First-principles data

At the r²SCAN level, ZrSiTe (space group P4/nmm) shows an electrical resistivity at 300 K of 19.0 μΩ·cm.
According to GGA-PBEsol, D022 Al3Ta (at 3 GPa) (remark: doubtful) has an electrical resistivity at 300 K of 21.9 μΩ·cm. Experiment gives Al3Ta (I4/mmm) at ambient pressure a resistivity of 141.9 μΩ cm.
At the GGA-PBEsol level, ZnIn2 (space group Fm-3m) (on the lattice of AuIn2) shows an electrical resistivity at 300 K of 8.6 μΩ·cm.
According to r²SCAN, B1 ScP has an electrical resistivity at 300 K of 15.3 μΩ·cm.